Simulation summary

Task: estimate the PBEsol result for LiZrRhSn (space group F4̄3m, no. 216).
Answer: unit cell volume 262.0 Å³ and number of formula units Z 4

Task: estimate the PET-MAD-S 1.6 (machine-learned potential) result for TiTaWGa (space group F-43m).
Answer: cell volume V 258.2 Å³, number of atoms in the cell 16 and volume per atom 16.14 Å³

Q: What does PBE give for ScBSb₂ (space group P3m1, no. 156)?
A: The cell volume is 93.04 Å³ and the number of formula units Z is 1.

Q: What does rev-vdW-DF2 give for ordered HfSSe₀.₇₅Te₀.₂₅ (space group P3m1, no. 156)?
A: The unit cell volume is 288.6 Å³, the number of atoms in the cell is 12 and the volume per atom is 24.05 Å³.

Q: What does r2SCAN give for Lu₃Sb₅O₁₂ (space group I4̄3m, no. 217)?
A: The cell volume V (Z = 4) is 1214 Å³.

Task: estimate the r2SCAN result for dreyerite (BiVO₄).
Answer: unit cell volume 344.8 Å³, number of formula units Z 4 and volume per atom 14.37 Å³

Q: What does r2SCAN give for NiSi (space group Pmmn, no. 59)?
A: The conventional cell volume (Z = 2) is 45.28 Å³.

Q: What does r2SCAN give for RbAs₄F₁₃ (space group I4̄, no. 82)?
A: The cell volume is 580.0 Å³ and the number of atoms in the cell is 36.

Q: What does r²SCAN+rVV10 give for Pt₂Ga₂Te₅ (space group P3̄m1, no. 164)?
A: The unit-cell volume is 955.4 Å³ and the number of atoms in the cell is 36.

Q: What does SevenNet-0 (machine-learned potential) give for HfZr₃SiO₁₀ (space group R3m, no. 160)?
A: The unit-cell volume (hexagonal axes) is 479.5 Å³ and the number of atoms in the cell is 45.

Q: What does r2SCAN give for Ni₂AuGa (space group Pmma, no. 51)?
A: The conventional cell volume (8 atoms) is 103.1 Å³ and the volume per atom is 12.89 Å³.

Task: estimate the rVV10 result for Nb₂SSeTe₂ (space group P3m1, no. 156).
Answer: unit-cell volume 299.4 Å³, number of formula units Z 2 and volume per atom 24.95 Å³

Task: estimate the PBEsol result for Ti2MnPt2CuSn2 (space group P-4m2).
Answer: volume of the conventional unit cell (Z = 1) 124.2 Å³

Task: estimate the r2SCAN result for ZrTiN₂O (space group C2/m, no. 12).
Answer: cell volume V (Z = 4) 243.6 Å³ and volume per atom 12.18 Å³

Q: What does PBEsol give for NaAlSi₂O₆ jadeite?
A: The cell volume V is 406.6 Å³, the number of atoms in the cell is 40 and the volume per atom is 10.16 Å³.

Q: What does HSEsol give for CdCu₂ZnO₄ (space group P4̄2m, no. 111)?
A: The unit-cell volume is 90.24 Å³ and the number of formula units Z is 1.

Q: What does PET-MAD-S 1.6 (machine-learned potential) give for NbMo (space group Cmme)?
A: The unit cell volume (Z = 4) is 135.2 Å³.

Task: estimate the PBEsol result for Ca₃PCl₃ perovskite.
Answer: conventional cell volume 178.0 Å³ and number of formula units Z 1

Q: What does r²SCAN+rVV10 give for In₂RuI₈ (space group C2/m, no. 12)?
A: The conventional cell volume is 857.1 Å³, the number of formula units Z is 2 and the volume per atom is 38.96 Å³.

Q: What does r2SCAN give for inverse Heusler Fe₂CoGa?
A: The unit cell volume (Z = 4) is 187.7 Å³.

Task: estimate the r2SCAN result for In₂Al₄P₃Bi₃ (space group P3m1, no. 156).
Answer: conventional cell volume (Z = 1) 332.6 Å³ and volume per atom 27.72 Å³

Task: estimate the PBE+U result for VSeO₄ (space group P2₁/c, no. 14).
Answer: unit cell volume 319.9 Å³ and number of atoms in the cell 24

Task: estimate the PBEsol result for Zr2IrCo (space group R-3m).
Answer: unit cell volume (hexagonal axes) 199.9 Å³ and number of formula units Z 3

Q: What does MACE-MPA-0 (machine-learned potential) give for TiTa₈AlC₆ (space group P6̄m2, no. 187)?
A: The unit cell volume (16 atoms) is 205.7 Å³.